Crystal  Symmetry  System  Theory  Result
KInCl3  R3  Cd_In center (site 1 of 2), 1/8 substitution  HSE  theoretical widest gap near the Fermi level 1.910 eV; theoretical gap between filled and empty levels 0.000 eV
Ag3TaS4  P-43m  holes in the valence band  r2SCAN + spin-orbit coupling  Seebeck coefficient at 900 K (doping 1e+18 per cm³) 740 μV/K; Seebeck coefficient at 900 K (doping 1e+19 per cm³) 541 μV/K; Seebeck coefficient at 900 K (doping 1e+20 per cm³) 345 μV/K; Seebeck coefficient at 900 K (doping 1e+21 per cm³) 158 μV/K
CsGaNpBr6  P312  -  r2SCAN+rVV10  sizes of spin moments (with spin-orbit coupling, Np) 2.85 μB; net spin moment (with spin-orbit coupling) 2.88 μB per formula unit
Ir2CuGe  Fm-3m  -  r²SCAN  states at Fermi level with spin-orbit coupling 0.34 per eV per atom
BaZn2V2O8  R-3  -  r²SCAN  shear modulus 40.3 GPa; Young's modulus 103 GPa; Poisson ratio 0.28; density 4.95 g/cm³; hydrostatic bulk modulus 66.0 GPa; universal anisotropy index 1.1
IrRh  P4/mmm  -  optB86b-vdW  theoretical band gap 0.0 eV
Ba2PrSbO6  R-3  -  r²SCAN  hole Frohlich coupling 7.19; mean longitudinal polar phonon 53 meV
SrTiN2(001) [P4/nmm] grown on MoS2(0001) [P6_3/mmc]  -  -  r2SCAN+rVV10 with HSE06 band edges  valence offset (film less substrate) 0.68 eV; conduction offset (film less substrate) 1.15 eV
Ni7SnTa16O48  P-1  -  r2SCAN+U  bulk modulus 187 GPa
HfPdZn4  P6/mmm  -  MACE-MPA-0 (machine-learned potential)  lowest optical phonon at the zone centre (negative if imaginary) 65.12 cm⁻¹
PtSiBi  R-3m  -  r2SCAN+rVV10  colour CIELAB (L*) 80; colour CIELAB (a*) 2; colour CIELAB (b*) -1; colour CIELAB (C*) 3
PdFeO2  R-3m  -  HSE  theoretical band gap 0.0 eV
ScHf2Pt2  P4/mbm  -  r²SCAN  states at the Fermi level per eV per atom of its element (Sc 3d) 1.24; states at the Fermi level per eV per atom of its element (Hf 5d) 0.77; states at the Fermi level per eV per atom of its element (Pt 5d) 0.17
Li10SnP2S12  P42mc  -  r2SCAN+SOC  theoretical band gap 2.4 eV
rhombohedral potassium niobium oxide  -  biaxial ε∥ = +2%, (0001) plane  HSE  theoretical band gap 3.7 eV
Pb3Te2Br2  C2/m  biaxial ε∥ = +1.5%, (001) plane  GGA-PBEsol  median energy of the optical transitions 2.834 eV; energy relative to the unstrained cell 2.370 meV/atom; mean in-plane stress, positive in tension 0.741 GPa